Task: estimate the HSE12s result for ScHf3N2S2 (space group P3m1).
Answer: calculated band gap 0.00 eV